DFT results

With r2SCAN, we obtain for Sr$_2$ZnSi (P2$_1$/m, no. 11) a field gradient Vzz (Zn) of 12.5 ×10²¹ V/m², a field gradient's asymmetry (Zn) of 0.05, a quadrupole coupling size (Zn) of 36.8 MHz, a highest NQR line (Zn) of 11.0 MHz, a field gradient Vzz (Si) of -0.74 ×10²¹ V/m² and a field gradient's asymmetry (Si) of 0.13.
Calculations on the (101) face of ScPtAl (Pnma, no. 62) (terminated by ScPt over Sc) with r2SCAN yield a surface energy of 1.55 J/m².
With r2SCAN, we obtain for KCaPO$_4$ (Pnma, no. 62) a hole mass (along b) of 2.0 m_e, a hole mass (along c) of 4.4 m_e and a hole mass (along a) of 7.2 m_e.
With r2SCAN, we obtain for Sr2Ag(BO3)2 (C2/m) a rms displacement at 298 K (B, a) of 0.111 Å, a rms displacement at 298 K (B, b) of 0.076 Å, a rms displacement at 298 K (B, c) of 0.085 Å, a rms displacement at 298 K (O, a) of 0.128 Å, a rms displacement at 298 K (O, b) of 0.095 Å and a rms displacement at 298 K (O, c) of 0.111 Å.